Within r2SCANh, AlMg3Li3P4 (F-43m) is found to have a magnetic moment of 0.00 μB per formula unit.